DFT-PBEsol run on TaTiW8 (No. 2) finished: unit cell volume = 157.8 Å³, number of formula units Z = 1
CHGNet 0.3.0 (machine-learned potential) run on HfZrGe2O8 (C222) finished: unit cell volume (24 atoms) = 306.8 Å³
MACE-MPA-0 (machine-learned potential) run on Rb2CaClI3 (No. 71) finished: unit cell volume = 633.2 Å³, number of atoms in the cell = 14
EAM (force field) run on Fe4Ni3 (R3m) finished: unit cell volume (hexagonal axes) = 230.1 Å³, number of formula units Z = 3, volume per atom = 10.96 Å³
DFT-r2SCAN run on Ta2W2Ti (No. 107) finished: unit cell volume = 167.9 Å³, number of atoms in the cell = 10
PET-OMAD-S (machine-learned potential) run on Sr2Pd2Ag (No. 12) finished: unit cell volume (Z = 2) = 235.2 Å³
rVV10 run on V2ReS6 (No. 8) finished: unit cell volume = 315.8 Å³, number of atoms in the cell = 18
DFT-r2SCAN run on NbW3 (No. 71) finished: unit cell volume (Z = 4) = 261.3 Å³
DFT-r2SCAN run on VMo2Cr (No. 225) finished: unit cell volume (16 atoms) = 222.4 Å³, volume per atom = 13.90 Å³
PET-OMat-S+D3(BJ) (machine-learned potential) run on MgZn2Cl6 (C2/m) finished: unit cell volume = 387.5 Å³, number of formula units Z = 2
DFT-PBEsol run on ZrCrGe (No. 189) finished: unit cell volume = 144.4 Å³, number of atoms in the cell = 9
DFT-HSE06 run on SrPt3P (No. 107) finished: unit cell volume = 182.1 Å³, number of atoms in the cell = 10
DFT-r2SCAN run on La2ScAl3 (No. 166) finished: unit cell volume (hexagonal axes, 18 atoms) = 439.2 Å³
PET-OMat-S (machine-learned potential) run on Ru2CoPdSi8 (R3m) finished: unit cell volume (hexagonal axes) = 534.2 Å³, number of atoms in the cell = 36
DFT-r2SCAN run on GdIr (No. 225) finished: unit cell volume (Z = 4) = 183.9 Å³
DFT-r2SCAN run on CuSc2TaN4 (No. 11) finished: unit cell volume = 181.4 Å³, number of atoms in the cell = 16, volume per atom = 11.34 Å³
DFT-PBE run on lutetium orthotantalate (No. 115) finished: unit cell volume = 67.09 Å³, number of atoms in the cell = 6, volume per atom = 11.18 Å³
r2SCAN+D4 run on K5RbBr6 (Cm) finished: unit cell volume (24 atoms) = 878.6 Å³, volume per atom = 36.61 Å³
DFT-r2SCAN run on Li7BaCo10Al12 (Amm2) finished: unit cell volume (Z = 2) = 912.0 Å³
DFT-PBEsol run on Sn4As3 (No. 166) finished: unit cell volume (hexagonal axes, 21 atoms) = 518.0 Å³
PBE0 run on trigonal caesium antimony chloride (No. 150) finished: unit cell volume (14 atoms) = 497.1 Å³
DFT-r2SCAN run on LiGa2Ge (No. 123) finished: unit cell volume (4 atoms) = 66.23 Å³
SevenNet-0 (machine-learned potential) run on ordered Ga0.5Al0.5P0.5Sb0.5 (No. 156) finished: unit cell volume (4 atoms) = 98.40 Å³
DFT-PBEsol run on Ga2Al2N3As (No. 25) finished: unit cell volume = 106.1 Å³, number of formula units Z = 1
DFT-PBEsol run on Ga2AlSb3 (No. 119) finished: unit cell volume = 346.0 Å³, number of formula units Z = 2, volume per atom = 28.83 Å³
DFT-r2SCAN run on InGaAl10As12 (Amm2) finished: unit cell volume = 1118 Å³, number of formula units Z = 2
PET-OMat-S (machine-learned potential) run on LaTeCl (No. 129) finished: unit cell volume = 172.8 Å³, number of formula units Z = 2
DFT-r2SCAN run on FeSi23O47F (P1) finished: unit cell volume = 921.6 Å³, number of atoms in the cell = 72
DFT-HSE06 run on CuAgAl2Te4 (No. 1) finished: unit cell volume (Z = 2) = 469.5 Å³
PET-MAD-S 1.6+D3(BJ) (machine-learned potential) run on aluminium niobate (No. 13) finished: unit cell volume (12 atoms) = 119.5 Å³, volume per atom = 9.954 Å³
r2SCAN+rVV10 run on CuHgAlI6 (No. 5) finished: unit cell volume (Z = 4) = 1503 Å³
rSCAN run on α-elemental tin finished: unit cell volume (8 atoms) = 282.2 Å³